r²SCAN run on Ta4AlGeC2 [P-6m2] finished: G = 108 GPa, Young's modulus = 276 GPa, transverse contraction ratio = 0.28, volumetric mass density = 12.4 g/cc, inverse volume compressibility = 210 GPa, Ranganathan–Ostoja-Starzewski anisotropy index = 0.88
r²SCAN run on alpha-CuMoO4 [P-1] finished: G = 22.0 GPa, Young's modulus = 58.4 GPa, transverse contraction ratio = 0.32, volumetric mass density = 4.29 g/cc, inverse volume compressibility = 48.3 GPa, Ranganathan–Ostoja-Starzewski anisotropy index = 1.6 [lab value: CuMoO4 (α, P-1): bulk modulus = 67 GPa (powder, second-order Birch-Murnaghan fit, B0' fixed at 4, high-pressure XRD)]
r²SCAN run on GdNi₂B₂C [I4/mmm] finished: G = 79.6 GPa, Young's modulus = 210 GPa, transverse contraction ratio = 0.32, volumetric mass density = 7.84 g/cc, inverse volume compressibility = 190 GPa, Ranganathan–Ostoja-Starzewski anisotropy index = 0.42
r²SCAN run on TiMnCo [Imma] finished: G = 89.9 GPa, Young's modulus = 219 GPa, transverse contraction ratio = 0.22, volumetric mass density = 6.62 g/cc, inverse volume compressibility = 127 GPa, Ranganathan–Ostoja-Starzewski anisotropy index = 0.22
r²SCAN run on Mg2HfTiN4 [P2/m] finished: G = 156 GPa, Young's modulus = 373 GPa, transverse contraction ratio = 0.20, volumetric mass density = 6.54 g/cc, inverse volume compressibility = 205 GPa, Ranganathan–Ostoja-Starzewski anisotropy index = 0.41
r²SCAN run on TiTaGe [P-62m] finished: G = 88.8 GPa, Young's modulus = 229 GPa, transverse contraction ratio = 0.29, volumetric mass density = 10.3 g/cc, inverse volume compressibility = 180 GPa, Ranganathan–Ostoja-Starzewski anisotropy index = 0.22
r²SCAN run on YNi4Pt [Cmmm] finished: G = 80.5 GPa, Young's modulus = 209 GPa, transverse contraction ratio = 0.30, volumetric mass density = 10.1 g/cc, inverse volume compressibility = 174 GPa, Ranganathan–Ostoja-Starzewski anisotropy index = 0.12
r²SCAN run on La₂AgAu₄Ga₃ intermetallic [P4̄m2] finished: G = 17.2 GPa, Young's modulus = 48.7 GPa, transverse contraction ratio = 0.42, volumetric mass density = 10.8 g/cc, inverse volume compressibility = 96.4 GPa, Ranganathan–Ostoja-Starzewski anisotropy index = 0.61
r²SCAN run on Y8SiP3Se4 [R-3m] finished: G = 55.3 GPa, Young's modulus = 135 GPa, transverse contraction ratio = 0.23, volumetric mass density = 5.01 g/cc, inverse volume compressibility = 82.2 GPa, Ranganathan–Ostoja-Starzewski anisotropy index = 0.58
r²SCAN run on NbPd9Zn2 [P4/mmm] finished: G = 59.4 GPa, Young's modulus = 160 GPa, transverse contraction ratio = 0.35, volumetric mass density = 11 g/cc, inverse volume compressibility = 179 GPa, Ranganathan–Ostoja-Starzewski anisotropy index = 1.3
r²SCAN run on LiMgPdSn-type MnFeCoGe finished: G = 96 GPa
r²SCAN run on MgPtAgZn [F-43m] finished: G = 31.8 GPa, Young's modulus = 87.8 GPa, transverse contraction ratio = 0.38, volumetric mass density = 10.5 g/cc, inverse volume compressibility = 123 GPa, Ranganathan–Ostoja-Starzewski anisotropy index = 7.5
r2SCAN+rVV10 run on niobium molybdenum selenide NbMoSe₄ [P6̄m2] finished: G = 27.6 GPa, Young's modulus = 69.3 GPa, transverse contraction ratio = 0.26, volumetric mass density = 6.51 g/cc, inverse volume compressibility = 34.5 GPa, Ranganathan–Ostoja-Starzewski anisotropy index = 4.8
PBEsol run on ordered Hf₀.₅Zr₀.₅Ge₂ [Amm2] finished: G = 78 GPa, Young's modulus = 193 GPa
r2SCAN+rVV10 run on ScSe₂S [Cmcm] finished: G = 32.5 GPa, Young's modulus = 83.0 GPa, transverse contraction ratio = 0.28, volumetric mass density = 4.86 g/cc, inverse volume compressibility = 53.3 GPa, Ranganathan–Ostoja-Starzewski anisotropy index = 3.2
r²SCAN run on Y3MgAg [Cmcm] finished: G = 25.2 GPa, Young's modulus = 64.8 GPa, transverse contraction ratio = 0.28, volumetric mass density = 4.85 g/cc, inverse volume compressibility = 49.9 GPa, Ranganathan–Ostoja-Starzewski anisotropy index = 0.51
r²SCAN run on osmium rhodium germanide OsRh₃₁Ge₁₆ [Pm] finished: G = 64 GPa, Young's modulus = 174 GPa
r²SCAN run on Na₂SO₄-V finished: G = 25.0 GPa, Young's modulus = 63.9 GPa, transverse contraction ratio = 0.28, volumetric mass density = 2.70 g/cc, inverse volume compressibility = 47.3 GPa, Ranganathan–Ostoja-Starzewski anisotropy index = 0.63 [lab value: shear modulus = 22.3 GPa (thenardite, single crystal, 298 K, isotropic average), density = 2.68 g/cm³ (anhydrous), bulk modulus = 43.4 GPa (thenardite, single crystal, 298 K, adiabatic)]
r²SCAN run on NaZnAsO4 [P63] finished: G = 24.3 GPa, Young's modulus = 61.3 GPa, transverse contraction ratio = 0.26, volumetric mass density = 3.96 g/cc, inverse volume compressibility = 40.2 GPa, Ranganathan–Ostoja-Starzewski anisotropy index = 0.37
r²SCAN run on tantalum ruthenium boride TaRuB [Pbam] finished: G = 134 GPa, Young's modulus = 352 GPa, transverse contraction ratio = 0.31, volumetric mass density = 13.4 g/cc, inverse volume compressibility = 306 GPa, Ranganathan–Ostoja-Starzewski anisotropy index = 2.6
r²SCAN run on NbSiO₄ [I4₁/amd] finished: G = 86.8 GPa, Young's modulus = 230 GPa, transverse contraction ratio = 0.32, volumetric mass density = 4.80 g/cc, inverse volume compressibility = 210 GPa, Ranganathan–Ostoja-Starzewski anisotropy index = 6.2
r²SCAN run on Sc6Co16Si7 [Fm-3m] finished: G = 96.0 GPa, Young's modulus = 240 GPa, transverse contraction ratio = 0.25, volumetric mass density = 6.38 g/cc, inverse volume compressibility = 161 GPa, Ranganathan–Ostoja-Starzewski anisotropy index = 0.06
r2SCAN+rVV10 run on AgInGeSe₄ [I4̄] finished: G = 18.3 GPa, Young's modulus = 47.1 GPa, transverse contraction ratio = 0.29, volumetric mass density = 5.59 g/cc, inverse volume compressibility = 37.2 GPa, Ranganathan–Ostoja-Starzewski anisotropy index = 1.0
r2SCAN+U run on lanthanum cobalt fluoride LaCoF₇ [P2₁/c] finished: G = 23.4 GPa, Young's modulus = 59.4 GPa, transverse contraction ratio = 0.27, volumetric mass density = 4.28 g/cc, inverse volume compressibility = 36.3 GPa, Ranganathan–Ostoja-Starzewski anisotropy index = 3.9
r²SCAN run on potassium uranium molybdenum oxide K₆U₂Mo₄O₂₁ [P1̄] finished: G = 11.0 GPa, Young's modulus = 29.4 GPa, transverse contraction ratio = 0.34, volumetric mass density = 3.94 g/cc, inverse volume compressibility = 27.8 GPa, Ranganathan–Ostoja-Starzewski anisotropy index = 4.4
r2SCAN+U run on Ca3V2Si3O12 [Ia-3d] finished: G = 79 GPa, Young's modulus = 202 GPa
r²SCAN run on titanium aluminum germanide Ti₂AlGe₃ [Amm2] finished: G = 88.3 GPa, Young's modulus = 213 GPa, transverse contraction ratio = 0.20, volumetric mass density = 5.96 g/cc, inverse volume compressibility = 117 GPa, Ranganathan–Ostoja-Starzewski anisotropy index = 0.26
r²SCAN run on yttrium nickel silicide YNi₃Si₂ [P6/mmm] finished: G = 84.2 GPa, Young's modulus = 216 GPa, transverse contraction ratio = 0.28, volumetric mass density = 6.48 g/cc, inverse volume compressibility = 163 GPa
r²SCAN run on lanthanum ruthenium iridium silicide La₂RuIr₃Si₄ [P4̄m2] finished: G = 61.1 GPa, Young's modulus = 164 GPa, transverse contraction ratio = 0.34, volumetric mass density = 10.1 g/cc, inverse volume compressibility = 170 GPa, Ranganathan–Ostoja-Starzewski anisotropy index = 0.09
r2SCAN+rVV10 run on ordered Sr₀.₇₅Ca₀.₂₅Se [Cmmm] finished: G = 32.1 GPa, Young's modulus = 78.8 GPa, transverse contraction ratio = 0.23, volumetric mass density = 4.39 g/cc, inverse volume compressibility = 48.3 GPa, Ranganathan–Ostoja-Starzewski anisotropy index = 0.61
r²SCAN run on lanthanum gold silicide La₂AuSi₂ [C2/m] finished: G = 43.7 GPa, Young's modulus = 110 GPa, transverse contraction ratio = 0.26, volumetric mass density = 7.22 g/cc, inverse volume compressibility = 75.5 GPa, Ranganathan–Ostoja-Starzewski anisotropy index = 0.33
r2SCAN+U run on KFe₂SbO₆ [R3̄] finished: G = 32 GPa, Young's modulus = 81 GPa